Simulation summary

With PET-OMAD-S (machine-learned potential), we obtain for Cd$_{4}$CuPd$_{5}$ (space group P4/mmm, no. 123) a cell volume V of 157.9 Å³ and a number of formula units Z of 1. Calculations on At$_{2}$Cd (space group C2/m, no. 12) with rVV10 yield a cell volume V (Z = 4) of 474.0 Å³ and a volume per atom of 39.50 Å³.